hexagonal IrRhPt6 (space group P-6m2) by r2SCAN meta-GGA → unit cell volume 120.4 Å³, number of atoms in the cell 8
monoclinic K3Na2PuO6 (space group C2/m) by r2SCAN meta-GGA → unit cell volume (Z = 2) 367.9 Å³
trigonal Ba2SrSn3O9 (space group P-3m1) by RPBE → unit cell volume 226.2 Å³, number of atoms in the cell 15
RbHoS2 (space group R-3m) by r2SCAN+rVV10 → unit cell volume (hexagonal axes, Z = 3) 318.7 Å³, volume per atom 26.56 Å³
triclinic FeReF7 (space group P-1) by r2SCAN+U+rVV10 → unit cell volume (72 atoms) 964.1 Å³
hexagonal EuAuAs (space group P63/mmc) by r2SCAN meta-GGA → unit cell volume 141.9 Å³, number of atoms in the cell 6
orthorhombic TaTiAl6 (space group Cmmm) by DFT (PBEsol) → unit cell volume 249.5 Å³, number of formula units Z 2, volume per atom 15.59 Å³
orthorhombic Al3InP4 (space group Amm2) by AM05 → unit cell volume 350.7 Å³, number of atoms in the cell 16, volume per atom 21.92 Å³